First-principles data

- BSe (boron monoselenide) (space group R3̄m): rev-vdW-DF2 unit cell volume (hexagonal axes) 196.5 Å³, number of atoms in the cell 12